formula & space group & case & method & result \\
\hline
VTi4O5 & C2/m, no. 12 & double counting: fixed, bands: r2scan, kelvin: 600 & r²SCAN+DMFT at 600 K with a fixed double counting, paramagnetic & gap in the paramagnetic DMFT spectral function 0.0 eV; DMFT long-time local moment along one axis in the paramagnetic state, maximum over sites 0.92 μB; maximum instantaneous local moment along a single axis (DMFT) 1.90 μB \\
SrGaSi & P63/mmc & - & DFT (r2SCAN) & g(EF) 0.34 per eV per atom \\
Bi3Pd5Ca2 & Cmc2_1, no. 36 & - & DFT (r2SCAN) & closest Pd–Bi contact distance 2.71 Å; closest Ca–Pd contact distance 2.99 Å \\
RuPdF6 & P-31c, no. 163 & - & DFT (r2SCAN) & K0 48 GPa \\
CuRuZr3 & Cmcm, no. 63 & - & DFT (r2SCAN) & EFG Vzz (Ru) 1.11 ×10²¹ V/m²; quadrupole asymmetry parameter for ruthenium 0.23; magnitude of the Ru quadrupole coupling constant 12.3 MHz; position of the highest-frequency peak in the ruthenium NQR spectrum 3.66 MHz; EFG Vzz (Cu) -2.18 ×10²¹ V/m²; quadrupole asymmetry parameter for copper 0.02 \\
NiMg15O16 & P4/mmm, no. 123 & - & r²SCAN+U & elastic shear modulus 133 GPa; Young's modulus (Y) 317 GPa \\
Hg4Cd2STe5 & P3m1, no. 156 & +0.5% uniaxial deformation along [1-100] & SOGGA & mean atomic volume 32.5 Å^3/atom \\
CaBi2O6 & P-31m & - & hybrid DFT (HSE06) & calculated Eg 2.56 eV \\
GaNi5Si & P4/mmm, no. 123 & - & DFT (r2SCAN) & g(EF) 0.71 per eV per atom \\
PuPdBa2O6 & Fm-3m, no. 225 & - & hybrid DFT (HSE06) & calculated lowest direct bandgap 1.28 eV \\
Cr3Si-type Nb3Sb (211) & - & top layer Nb, then NbSb & DFT (r2SCAN) & surface energy per unit area 2.06 J/m2 \\
C18H14N2 & P2_1, no. 4 & - & r²SCAN+rVV10 & energy above the convex hull 159 meV/atom; E_coh 5.33 eV per atom; ρ_calc 1.43 g/cm3 \\